Task: estimate the r²SCAN result for Zn₅SeS₄ (space group P3m1).
Answer: E(VB) − E(VB−1) 0.00 eV

Q: What does r2SCAN+rVV10 give for K₂LiGaSb₂ (space group Ibam)?
A: The E(VB) − E(VB−1) is 0.10 eV.

Task: estimate the r2SCAN+rVV10 result for K₁₀O₃Br₄ (space group I4/mmm).
Answer: E(VB) − E(VB−1) 0.00 eV

Task: estimate the r2SCAN+rVV10 result for Cs₂MoSe₄ (space group Pnma).
Answer: E(VB) − E(VB−1) 0.00 eV